DFT results

Ti-Mo-Co compound TiMoCo (P3m1)
functional: PBEsol+DMFT
electronic heat capacity coefficient γ: 14.313 mJ/(mol K²)

Ru-Pt compound RuPt (P4/nmm)
functional: r²SCAN
lowest optical phonon at the zone centre (negative if imaginary): 89.98 cm⁻¹
mean linear thermal expansion coefficient at 300 K: 7.631 10⁻⁶/K
mean Grüneisen parameter at 300 K: 2.430
heat capacity at constant pressure at 300 K: 49.52 J/(mol K)
entropy at 298.15 K: 69.40 J/(mol K)

Zn-In-Ga compound ZnInGa2 (P4/mmm)
functional: r²SCAN
energy above hull: 128 meV/atom
cohesive energy: 2.26 eV/atom
states at Fermi level: 0.34 per eV per atom
unenhanced Sommerfeld coefficient: 3.20 mJ/(mol K²)
density: 6.92 g/cm³

Y2AuGe (Amm2)
functional: r²SCAN
energy above hull: 0.0 meV/atom
cohesive energy: 4.88 eV/atom
states at Fermi level: 0.31 per eV per atom
unenhanced Sommerfeld coefficient: 2.88 mJ/(mol K²)
density: 7.82 g/cm³
formation energy with spin-orbit coupling: -1.010 eV/atom